{"compound": "LaZnSb", "space_group": "P4/nmm", "method": "r2SCAN", "volume of the conventional unit cell [Å³]": 157.1, "number of atoms in the cell": 6}
{"compound": "Lu4FeZn3", "space_group": "P4/mmm", "method": "r2SCAN", "unit cell volume [Å³]": 157.9, "number of formula units Z": 1}